According to HSE06+D3(BJ), Cl5 H2 In1 (P1, No. 1) (keeping the H2GaCl5 lattice) has a theoretical band gap of 4.94 eV.
According to r²SCAN, the H1 O1 Rb1(110) surface (Cmc21, No. 36) (terminated by H over O) has a filled surface states above valence top of 0.16 eV, an empty surface states below conduction bottom of 0.45 eV and a tensile surface stress averaged over directions of 0.1 N/m.
At the r²SCAN level, Mg4 Sc1 Zr1 (Pmmm, No. 47) shows a states at the Fermi level per eV per atom of its element (Sc 3d) of 1.45 and a states at the Fermi level per eV per atom of its element (Zr 4d) of 1.83.
According to r2SCAN with HSE06 band edges, S vacancy in CuHg2GaS4 (I-4) (in the growth that favours it most) (remark: further charges may be stable) has a formation energy with Fermi level in mid gap of 1.29 eV.
At the r²SCAN level, Hf6 Ir5 Ni1 (Immm, No. 71) shows a states at the Fermi level per eV per atom of its element (Hf 5d) of 0.51, a states at the Fermi level per eV per atom of its element (Ni 3d) of 0.27 and a states at the Fermi level per eV per atom of its element (Ir 5d) of 0.45.
According to r2SCAN+rVV10 with HSE06 band edges, N replacing Te in Ba2 Ge2 Te5 (Pna21, No. 33) (4a site, fractional coordinates 0.06, 0.68, 0.95, growth limit where the defect forms most readily) has a formation energy with Fermi level in mid gap of 2.55 eV.
At the r²SCAN level, Ir1 O6 Sc1 Sr3 (R-3c, No. 167) shows an energy above hull of 0.0 meV/atom, a cohesive energy of 5.84 eV/atom, a density of 6.58 g/cm³ and a formation energy with spin-orbit coupling of -2.789 eV/atom.
According to MACE-MPA-0 (machine-learned potential), Mg2 Pb3 Se5 (R-3m, No. 166) has a formation energy of -0.80 eV per atom.